Calculated properties

compound  space group  functional  remark  result
Zr4InSiC2  P-6m2  r²SCAN  -  unit cell volume 138.6 Å³; number of formula units Z 1
CaB2S4  Cccm, no. 66  r²SCAN  -  unit cell volume (Z = 4) 504.0 Å³; volume per atom 18.00 Å³
BaAu  P63/mmc  LDA  -  unit cell volume 128.7 Å³; number of formula units Z 2
Hf2PdSi2  Immm, no. 71  r²SCAN  -  unit cell volume (10 atoms) 164.8 Å³
FrCs3Br4Cl4  Amm2  HSE  -  unit cell volume (Z = 2) 1075 Å³
AlB2N2P  P3m1, no. 156  GGA-PBEsol  -  unit cell volume 113.1 Å³; number of atoms in the cell 12; volume per atom 9.429 Å³
CsAu3Se2  P-3m1, no. 164  GGA-PBE  -  unit cell volume 207.7 Å³; number of atoms in the cell 6
Ca4TiSn3O12  R-3  MS2  -  unit cell volume (hexagonal axes, Z = 6) 1580 Å³; volume per atom 13.17 Å³
Pd3Ni3GeSi5  P4mm  GGA-PBEsol  -  unit cell volume (12 atoms) 155.1 Å³
CoCuAl2  I4/mmm, no. 139  revTPSS  -  unit cell volume 191.9 Å³; number of atoms in the cell 16
MoSbBi  I4/mmm, no. 139  LDA  -  unit cell volume (12 atoms) 292.3 Å³
BiTlF6  Fm-3m, no. 225  PET-OMat-S (machine-learned potential)  -  unit cell volume (32 atoms) 712.0 Å³
Ni2AgAl2  R-3m, no. 166  GGA-PBEsol  -  unit cell volume (hexagonal axes) 200.9 Å³; number of formula units Z 3
SiGe2  P-6m2, no. 187  AM05  -  unit cell volume (12 atoms) 264.2 Å³; volume per atom 22.01 Å³
lonsdaleite-type elemental tin  -  r²SCAN  -  unit cell volume 141.4 Å³; number of atoms in the cell 4
WMo3Te8  Imm2, no. 44  LDA  -  unit cell volume 587.0 Å³; number of formula units Z 2; volume per atom 24.46 Å³
KPb2  Fd-3m, no. 227  GGA-PBE  -  unit cell volume 888.7 Å³; number of formula units Z 8
L12 NiPt3  Pm-3m, no. 221  GGA-PBEsol  -  unit cell volume 55.90 Å³; number of formula units Z 1
Mo3VS8  Imm2  PBE+D3(BJ)  -  unit cell volume (Z = 2) 407.2 Å³
RuMoIr2Si8  P2/m, no. 10  PET-OMAD-S (machine-learned potential)  doubtful: it relaxed to a cell whose proportions differ from the given one's by over 8%  unit cell volume (12 atoms) 175.8 Å³; volume per atom 14.65 Å³
Y2Ag6Al  C2/m  GGA-PBEsol  -  unit cell volume (Z = 2) 352.2 Å³; volume per atom 19.56 Å³
RaCr2Bi2  I4/mmm, no. 139  r²SCAN  -  unit cell volume 302.7 Å³; number of atoms in the cell 10; volume per atom 30.27 Å³
Ni4Nb2O9  P3c1, no. 158  r2SCAN+U  -  unit cell volume (30 atoms) 317.4 Å³; volume per atom 10.58 Å³
BaSrPt10  P6/mmm, no. 191  PET-MAD-S 1.6 (machine-learned potential)  -  unit cell volume 227.4 Å³; number of formula units Z 1